## Pt2S3Se (C2/m, #12), sheet, 1L
HSE06+D3 results
cleavage energy: 0.28 J/m2